First-principles data

Er2NiS [#166] was studied in r2SCAN meta-GGA, where its volumetric mass density equals 8.54 g/cm3, its E_compound − E_competing phases equals 117 meV atom⁻¹ and its density of states at the Fermi level equals 0.61 per eV per atom.
BaAu2F12 [#115] was studied in HSE06+D3, where its volumetric mass density equals 4.726 g/cm3, its mean NN distance equals 1.961 Å, its unit-cell parameter a equals 6.295 Å, its lattice constant c equals 6.731 Å and its average Ba-site bond length (8 nearest neighbors) equals 2.800 Å.
Within r2SCAN+rVV10, amorphous Si75La25 oxide (remark: a learned potential made the glass) is found to have a specific mass of 3.47 g/cm3.
Th4Sb3Te [#65] was studied in r2SCAN meta-GGA, where its volumetric mass density equals 9.16 g/cm3, its E_compound − E_competing phases equals 12 meV atom⁻¹, its E_coh per atom equals 5.33 eV atom⁻¹ and its density of states at the Fermi level equals 0.79 per eV per atom.